DFT results

With r2SCAN meta-GGA, we obtain for Ag2La2O2TeSe in P4mm, No. 99 an average Bader charge of Ag of 0.21 e, an average Bader charge of La of 2.04 e, an average Bader charge of O of -1.35 e, an average Bader charge of Te of -0.82 e and an average Bader charge of Se of -0.97 e.
With r2SCAN meta-GGA, we obtain for Ti2CaO5 in Pbam, No. 55 a C44 of 74.8 GPa, a C55 of 56.7 GPa and a C66 of 69.7 GPa.